Simulation summary

tetragonal lead metatantalate (space group P4/mmm, tetragonal) by SevenNet-l3i5+D3(BJ) (machine-learned potential) => unit-cell volume 126.5 Å³, number of formula units Z 1
Mn2PAs (space group Pmc21) by DFT-PBE => conventional cell volume (8 atoms) 104.9 Å³
orthorhombic Cu1 O1 Sc3 (space group Cmcm, orthorhombic) by MACE-MPA-0 (machine-learned potential) => cell volume V 324.5 Å³, number of formula units Z 4, volume per atom 16.23 Å³
tetragonal Cu3 La2 Ni1 Si4 (space group P-4m2, tetragonal) by DFT-r2SCAN => volume of the unit cell (Z = 1) 168.2 Å³, volume per atom 16.82 Å³